Q: What does r2SCAN+rVV10 give for Ba2Pt4SnBi3 (P-4m2)?
A: The energy above hull is 34 meV/atom, the cohesive energy is 4.71 eV/atom, the states at Fermi level is 0.55 per eV per atom, the unenhanced Sommerfeld coefficient is 13.0 mJ/(mol K²), the density is 11.72 g/cm³ and the formation energy with spin-orbit coupling is -0.632 eV/atom.

Task: estimate the DFT (r2SCAN) result for LiNb4O6 (Pmmm, No. 47).
Answer: energy above hull 101 meV/atom, cohesive energy 6.46 eV/atom, states at Fermi level 0.25 per eV per atom, unenhanced Sommerfeld coefficient 6.4 mJ/(mol K²) and density 5.59 g/cm³

Task: estimate the r2SCAN+rVV10 result for a-Te-In-Ag (18 at.% In and 14 at.% Ag, balance Te) (remark: a learned potential made the glass).
Answer: vibrational entropy at 300 K 6.05 k_B per atom and zero-point energy 16.9 meV/atom

Task: estimate the DFT (r2SCAN) result for Sr2Cu3ZnSn4 (P-4m2).
Answer: energy above hull 22 meV/atom, cohesive energy 3.35 eV/atom, states at Fermi level 0.37 per eV per atom, unenhanced Sommerfeld coefficient 8.7 mJ/(mol K²), density 6.69 g/cm³ and formation energy with spin-orbit coupling -0.373 eV/atom

Q: What does DFT (r2SCAN) give for Ca2Rh3PtGe4 (P-4m2, No. 115)?
A: The energy above hull is 80 meV/atom, the cohesive energy is 4.95 eV/atom, the states at Fermi level is 0.57 per eV per atom, the unenhanced Sommerfeld coefficient is 13.5 mJ/(mol K²), the density is 8.09 g/cm³ and the formation energy with spin-orbit coupling is -0.775 eV/atom.

Task: estimate the DFT (r2SCAN) result for KScCu2P2 (P-3m1, No. 164).
Answer: energy above hull 0.0 meV/atom, cohesive energy 4.04 eV/atom, states at Fermi level 0.19 per eV per atom, unenhanced Sommerfeld coefficient 2.70 mJ/(mol K²) and density 4.02 g/cm³

Task: estimate the DFT (PBEsol) result for Cu5PdSn2 (I4/mmm, No. 139).
Answer: mean linear thermal expansion coefficient at 300 K 17.82 10⁻⁶/K, mean Grüneisen parameter at 300 K 2.613, heat capacity at constant pressure at 300 K 202.48 J/(mol K) and entropy at 298.15 K 313.12 J/(mol K)

Q: What does PBEsol+DMFT give for Co3Al2 (R-3m, No. 166)?
A: The electronic heat capacity coefficient γ is 47.050 mJ/(mol K²).

Task: estimate the DFT (r2SCAN) result for Ba3Zn3Si2 (Cmcm, No. 63).
Answer: energy above hull 62 meV/atom, cohesive energy 2.83 eV/atom, states at Fermi level 0.52 per eV per atom, unenhanced Sommerfeld coefficient 9.84 mJ/(mol K²) and density 4.78 g/cm³

Q: What does PBEsol+DMFT at 600 K with a fixed double counting give for Co3Ni (P63/mmc, No. 194)?
A: The magnetic ions' share of the states at the poorer edge of the gap by DMFT, taken as 0 if there is no gap or a wide band sets it is 0.00 % and the electronic heat capacity coefficient by DMFT is 88.0 mJ/(mol K²).

Task: estimate the r2SCAN+rVV10 result for Ba2NiIrSi2 (P-4m2, No. 115).
Answer: cohesive energy 5.08 eV/atom, states at Fermi level 0.44 per eV per atom, unenhanced Sommerfeld coefficient 6.18 mJ/(mol K²), density 6.03 g/cm³ and formation energy with spin-orbit coupling -0.644 eV/atom

Q: What does PBEsol+DMFT give for TiRu7 (Fm-3m, No. 225)?
A: The electronic heat capacity coefficient γ is 24.128 mJ/(mol K²).

Task: estimate the DFT (r2SCAN) result for Zr5TaN6 (C2/m).
Answer: energy above hull 72 meV/atom, cohesive energy 7.21 eV/atom, states at Fermi level 0.35 per eV per atom, unenhanced Sommerfeld coefficient 10.0 mJ/(mol K²), density 8.47 g/cm³ and formation energy with spin-orbit coupling -1.780 eV/atom

Q: What does DFT (r2SCAN) give for LaNi2Sb2 (C2/m, No. 12)?
A: The energy above hull is 31 meV/atom, the cohesive energy is 4.38 eV/atom, the states at Fermi level is 0.45 per eV per atom, the unenhanced Sommerfeld coefficient is 5.35 mJ/(mol K²), the density is 8.06 g/cm³ and the formation energy with spin-orbit coupling is -0.709 eV/atom.

Task: estimate the PBEsol+DMFT result for the (1 1 0) face of HfFeRhAl (F-43m, No. 216) (film 6.5 angstroms in thickness).
Answer: electronic heat capacity coefficient γ 18.276 mJ/(mol K²)

Task: estimate the DFT (r2SCAN) result for La2Cu7Al (P-4m2).
Answer: energy above hull 65 meV/atom, cohesive energy 4.04 eV/atom, states at Fermi level 0.50 per eV per atom, unenhanced Sommerfeld coefficient 11.8 mJ/(mol K²) and density 7.16 g/cm³